Formula & Symmetry & Theory & Result & experiment \\
\hline
BaPuF6 & Fm-3m & DFT (r2SCAN) & energy above the hull (EAH) 111 meV/atom; cohesive energy 5.24 eV atom⁻¹; volumetric mass density 3.85 g/cm3; formation enthalpy with spin-orbit coupling -3.936 eV atom⁻¹ & - \\
Na$_{2}$CuCrF$_{7}$ & No. 62 & r2SCAN+U & energy above the hull (EAH) 8 meV/atom; volumetric mass density 3.58 g/cm3 & - \\
LiYbW$_{2}$O$_{8}$ & No. 13 & DFT (r2SCAN) & energy above the hull (EAH) 0.0 meV/atom; cohesive energy 6.17 eV atom⁻¹; volumetric mass density 7.83 g/cm3; formation enthalpy with spin-orbit coupling -2.652 eV atom⁻¹ & density 7.89 g/cm³ (single crystal, X-ray density) \\
Tl$_{3}$Mg$_{2}$F$_{7}$ & No. 139 & DFT (r2SCAN) & energy above the hull (EAH) 0.0 meV/atom; cohesive energy 4.19 eV atom⁻¹; volumetric mass density 7.24 g/cm3; formation enthalpy with spin-orbit coupling -2.827 eV atom⁻¹ & - \\
K$_{2}$MnI$_{2}$Br$_{2}$ & No. 12 & r2SCAN+U+rVV10 & energy above the hull (EAH) 52 meV/atom; volumetric mass density 3.70 g/cm3; formation enthalpy with spin-orbit coupling -1.453 eV atom⁻¹ & - \\
Li3Y2NpSe6 & C2/m & DFT (r2SCAN) & energy above the hull (EAH) 7 meV/atom; cohesive energy 4.60 eV atom⁻¹; volumetric mass density 5.31 g/cm3; formation enthalpy with spin-orbit coupling -1.871 eV atom⁻¹ & - \\
RaCaSn & Pnma & DFT (r2SCAN) & energy above the hull (EAH) 0.0 meV/atom; cohesive energy 3.01 eV atom⁻¹; volumetric mass density 5.32 g/cm3; formation enthalpy with spin-orbit coupling -0.749 eV atom⁻¹ & - \\
Sr2CaTe3 & P-3m1 & r2SCAN+rVV10 & energy above the hull (EAH) 6 meV/atom; cohesive energy 4.27 eV atom⁻¹; volumetric mass density 4.69 g/cm3; formation enthalpy with spin-orbit coupling -1.988 eV atom⁻¹ & - \\
TlFe(PO$_{4}$)$_{2}$ & No. 12 & r2SCAN+U & energy above the hull (EAH) 0.0 meV/atom; volumetric mass density 5.19 g/cm3; formation enthalpy with spin-orbit coupling -2.029 eV atom⁻¹ & - \\
HgP$_{2}$ & No. 160 & r2SCAN+rVV10 & energy above the hull (EAH) 41 meV/atom; cohesive energy 2.57 eV atom⁻¹; volumetric mass density 6.40 g/cm3; formation enthalpy with spin-orbit coupling 0.058 eV atom⁻¹ & - \\
Sn2TiRbCl8 & No. 2 & r2SCAN+U+rVV10 & energy above the hull (EAH) 29 meV/atom; volumetric mass density 3.27 g/cm3; formation enthalpy with spin-orbit coupling -1.574 eV atom⁻¹ & - \\
AcAsS$_{3}$ & No. 33 & r2SCAN+rVV10 & energy above the hull (EAH) 0.0 meV/atom; cohesive energy 4.63 eV atom⁻¹; volumetric mass density 5.37 g/cm3; formation enthalpy with spin-orbit coupling -1.396 eV atom⁻¹ & - \\
RbMn(CN)3 & P21/c & DFT (r2SCAN) & energy above the hull (EAH) 114 meV/atom; cohesive energy 5.36 eV atom⁻¹; volumetric mass density 2.71 g/cm3 & - \\
C10H10ClCrNO3 & P-1 & r2SCAN+rVV10 & energy above the hull (EAH) 261 meV/atom; cohesive energy 4.94 eV atom⁻¹; volumetric mass density 1.69 g/cm3 & - \\
Tl2PbMo2O8 & R-3m & DFT (r2SCAN) & energy above the hull (EAH) 25 meV/atom; cohesive energy 4.94 eV atom⁻¹; volumetric mass density 6.81 g/cm3; formation enthalpy with spin-orbit coupling -1.730 eV atom⁻¹ & - \\
K$_{2}$SbF$_{6}$ & No. 136 & DFT (r2SCAN) & energy above the hull (EAH) 113 meV/atom; cohesive energy 3.76 eV atom⁻¹; volumetric mass density 2.94 g/cm3; formation enthalpy with spin-orbit coupling -2.698 eV atom⁻¹ & - \\
Bi$_{3}$AsS$_{3}$ & No. 11 & r2SCAN+rVV10 & energy above the hull (EAH) 66 meV/atom; cohesive energy 3.12 eV atom⁻¹; volumetric mass density 6.99 g/cm3; formation enthalpy with spin-orbit coupling -0.161 eV atom⁻¹ & - \\
Cu2AlF6 & Pnnm & DFT (r2SCAN) & energy above the hull (EAH) 90 meV/atom; cohesive energy 4.40 eV atom⁻¹; volumetric mass density 4.05 g/cm3 & - \\
Sb2XeF12 & P21 & r2SCAN+rVV10 & energy above the hull (EAH) 1 meV/atom; cohesive energy 3.19 eV atom⁻¹; volumetric mass density 4.07 g/cm3; formation enthalpy with spin-orbit coupling -2.110 eV atom⁻¹ & density 3.69 g/cm³ (monoclinic) \\
PdP2S6 & C2 & r2SCAN+rVV10 & energy above the hull (EAH) 48 meV/atom; cohesive energy 3.57 eV atom⁻¹; volumetric mass density 3.19 g/cm3 & - \\
K2Y2SnS6 & C2/m & r2SCAN+rVV10 & energy above the hull (EAH) 37 meV/atom; cohesive energy 4.66 eV atom⁻¹; volumetric mass density 3.19 g/cm3; formation enthalpy with spin-orbit coupling -1.707 eV atom⁻¹ & - \\
A-site-ordered perovskite YMn3Al4O12 & - & r2SCAN+U & energy above the hull (EAH) 3 meV/atom; volumetric mass density 4.98 g/cm3 & - \\
Fr$_{5}$HF$_{4}$ & No. 87 & r2SCAN+rVV10 & energy above the hull (EAH) 1 meV/atom; volumetric mass density 6.85 g/cm3; formation enthalpy with spin-orbit coupling -2.311 eV atom⁻¹ & - \\
Na$_{2}$NpHfN$_{4}$ & No. 10 & DFT (r2SCAN) & energy above the hull (EAH) 0.0 meV/atom; cohesive energy 5.23 eV atom⁻¹; volumetric mass density 7.93 g/cm3; formation enthalpy with spin-orbit coupling -1.260 eV atom⁻¹ & - \\